We ran DFT-HSE06 on MgCd3Hg2S6 [P3m1, No. 156] and found that its volume is 25 Å3/atom.
We ran DFT-r2SCAN on a (11-20) slab of ScIr3B4 [P63/m, No. 176] (half a plane of B termination above Sc2B2 and, on the other side, half a plane of B termination above Ir) and found that its average surface energy is 2.63 J/m2 and its mean direction-averaged surface stress (tensile positive) is 2.7 N/m.
When NpCl3 (neptunium trichloride) [P63/m, No. 176] (uniaxial strain ∥ [0001]: +0.5%) is calculated with DFT-PBEsol, the magnetic moment is 1.0 Bohr magnetons per atom.
When CuZn [Pnma, No. 62] is calculated with DFT-r2SCAN, the volume-specific absorption cross-section σ_abs/V of a small sphere in H₂O (400–700 nm) is 26 μm²/μm³ and the volume-specific absorption cross-section σ_abs/V of a small sphere in H₂O (700–1350 nm) is 1.0 μm²/μm³.
We ran MS2 on PtNi2Si6 [I4/mmm, No. 139] (remark: doubtful: it includes the strain energy of another functional's geometry) and found that its E_f is -0.2 eV per atom.
We ran r2SCAN+rVV10 on CuInCr4Te8 [F-43m] (remark: metallic, and in good metals electrons carry most of the heat) and found that its bulk/shear modulus ratio is 2.30, its longitudinal sound velocity is 3.85 km/s, its transverse wave speed cT is 2.02 km/s, its mean acoustic wave velocity is 2.26 km/s, its T_Debye is 225 K and its κ_min is 0.49 W/m·K.
We ran r2SCAN+rVV10 on C28H22Cl2CuN6O2S2 [P-1] and found that its volume is 10 Å3/atom.
When Cr2RuC [R3m, No. 160] is calculated with DFT-r2SCAN, the unscreened intraband plasma energy is 3.37 eV, the lowest bare plasma energy over all polarisations is 2.48 eV, the energy of the lowest plasmon mode is 11.81 eV, the negative of the ratio of the real to the imaginary part of the permittivity at 633 nm is 0.12, the solar absorptance αs (opaque) is 32 % and the daylight transmittance of a 10 nm film is 9 %.
We ran r2SCAN+U on MgCo3MnO8 [C2] and found that its elastic constant C44 is 35.0 GPa, its elastic constant C55 is 27.4 GPa, its elastic constant C66 is 128 GPa, its elastic constant C15 is -12.3 GPa, its elastic constant C25 is 2.2 GPa and its elastic constant C35 is -11.2 GPa.
We ran DFT-r2SCAN on CaNiAgGe2 [I-4m2, No. 119] and found that its electric field gradient (EFG) Vzz at calcium nuclei is 0.02 ×10²¹ V/m², its electric field gradient (EFG) Vzz at nickel nuclei is 0.31 ×10²¹ V/m², its asymmetry parameter of the electric field gradient at Ni is 0.00, its magnitude of CQ(Ni) is 1.22 MHz, its highest ν_NQR(Ni) is 0.611 MHz and its electric field gradient (EFG) Vzz at silver nuclei is 2.19 ×10²¹ V/m².
We ran DFT-r2SCAN on Pb4SiGe3 [P3m1] (-0.75% biaxial strain in the (10-10) plane) (remark: without LO-TO splitting) and found that its maximum zone-center phonon frequency (no LO-TO splitting) is 336 1/cm.
We ran DFT-r2SCAN on Sm2O2S [P-3m1] and found that its m*_DOS (electrons) is 1.0 m0, its conduction-band effective DOS at 300 K is 2.6e+19 per cm³, its gap to the next-higher conduction band is 2.12 eV, its hole effective mass mp* is 1.2 m0, its mh* (DOS) is 2.8 m0 and its hole effective density of states (Nv) at 300 K is 1.1e+20 per cm³.
When Ta3NbCo4Ge4 [P-43m, No. 215] (uniaxial strain ∥ [110]: -0.5%) is calculated with DFT-HSE06, the computed smallest direct gap is 1.987 eV, the strain-induced change in total energy is 0.353 meV/atom and the tension-positive uniaxial stress is -1.510 GPa.
When LaRuSi2 [P21/m, No. 11] is calculated with DFT-r2SCAN, the ωp is 3.41 eV, the root mean square (RMS) electron velocity on the Fermi surface is 4.37 ×10⁵ m/s, the ρ0 × λ is 21.4 ×10⁻¹⁶ Ω m², the minimum plasma energy ħω_p is 2.73 eV, the maximum plasma frequency is 3.84 eV and the figure of merit ρλ along the optimal transport axis is 16.6 ×10⁻¹⁶ Ω m².
We ran r2SCAN+rVV10 on Cs2NaGeSb2 [Ibam] and found that its daylight transmittance of a 10 nm film is 43 %, its spectral extent of optical hyperbolicity is 0.41 eV and its average interband contribution to Im(ε) in the 800–2500 nm range is 2.2.
We ran r2SCAN with HSE06 band edges on V_O in Sc3GaO6 [R-3, No. 148] (18f position, fractional coordinates 0.03, 0.21, 0.4, synthesis conditions most favouring the defect) (remark: further charges may be stable) and found that its energy of defect formation with the Fermi level at the gap centre is 2.10 eV.
We ran r2SCAN+rVV10 on Co2TiSi2 [I4/mmm, No. 139] (keeping the Co2HfSi2 lattice) and found that its average DOS within approximately ±0.2 eV of the Fermi level is 0.527 states/eV per atom.
We ran r2SCAN+rVV10 on ZrSn2Se4 [Pbam, No. 55] and found that its elastic constant C44 is 17.8 GPa, its elastic constant C55 is 6.9 GPa and its elastic constant C66 is 19.9 GPa.
We ran DFT-r2SCAN on platinum dissolved at low concentration in MgPd5P [P4/mmm, No. 123] (remark: it replaces Pd) and found that its solution energy E_sol at solute saturation is -0.06 eV and its misfit volume ΔV is 0.2 Å³ per solute atom.
We ran r2SCAN with HSE06 band edges on V_Sr in SrCuScS3 [Cmcm, No. 63] (at the chemical potential limit most favorable to the defect) (remark: further charges may be stable) and found that its energy of defect formation with the Fermi level at the gap centre is 0.04 eV.
When Ca6PdZn5 [Cmmm, No. 65] is calculated with DFT-r2SCAN, the G-modulus is 21.5 GPa, the elastic modulus (E) is 54.6 GPa, the Poisson's ratio is 0.27, the theoretical density is 3.91 g/cc, the bulk modulus B is 39.7 GPa and the universal anisotropy index A^U is 0.39.
When Sr2NiZn6Ga [R-3m, No. 166] is calculated with DFT-r2SCAN, the volume is 20 Å3/atom.
When OsSbTe [P21/c, No. 14] is calculated with DFT-HSE06, the computed E_gap is 1.4 eV.
When Pb6WO6(BO3)2 [Cmcm, No. 63] is calculated with r2SCAN+SOC, the valence-band spin splitting is 0.00 meV, the VB spin-splitting coefficient α is 0.00 eV Å, the conduction-band spin splitting Δc is 0.00 meV and the conduction-band spin-splitting coefficient α is 0.00 eV Å.
We ran DFT-PBEsol on Br_F in elpasolite-type K2LiFeF6 (1 out of 24) and found that its total magnetic moment per cell is 20 μ_B and its maximum site-projected spin moment is 4.027 μ_B.
When Ag2GaAlO4 [P-3m1] is calculated with DFT-HSE06, the high-frequency dielectric constant is 4.98, the refractive index (RI) is 2.23, the linear birefringence is 0.088, the sub-bandgap reflectance is 0.145 and the optical polarizability is 12.5 Å³ per formula unit.
When Al_Mg in CaMg3SiN4 [I41/a, No. 88] (16f position, fractional coordinates 0.03, 0.09, 0.56, synthesis conditions most favouring the defect) is calculated with r2SCAN with HSE06 band edges, the E_form at the VBM (q = +1) is -2.07 eV, the E_form at the VBM (q = 0) is 1.47 eV and the E_form at the VBM (q = -1) is 5.29 eV.
When BaMgTaN3 [Cmcm, No. 63] is calculated with DFT-r2SCAN, the minimum Ta–N interatomic distance is 1.90 Å, the minimum Mg–N interatomic distance is 2.14 Å and the minimum Ba–N interatomic distance is 2.87 Å.
When C14H4N4F6 [P-1] is calculated with r2SCAN+rVV10, the energy above the convex hull is 226 meV/atom, the atomization energy per atom is 5.52 eV per atom and the theoretical density is 1.93 g/cc.
When interstitial O in GaAl3O6 [P-1] is calculated with r2SCAN with HSE06 band edges (remark: further charges may be stable), the luminescence band width at 300 K for capture of a hole by the defect with charge -1 is 0.84 eV.
When Ca6ZrS8 [Fm-3m, No. 225] is calculated with DFT-r2SCAN, the energy above the convex hull is 0.0 meV/atom, the atomization energy per atom is 5.12 eV per atom and the theoretical density is 2.70 g/cc.
We ran DFT-r2SCAN on Fe4Al3 [I4/mmm, No. 139] and found that its average Fe Bader charge is -0.79 e and its average Al Bader charge is 1.05 e.